At the r²SCAN level, triclinic LiPuO2(AsO4) (P-1, no. 2) shows an energy above the hull (EAH) of 0.0 meV per atom, a cohesive energy (E_coh) of 4.93 eV atom⁻¹, a ρ of 5.49 g/cm3 and a formation enthalpy with spin-orbit coupling of -2.213 eV atom⁻¹.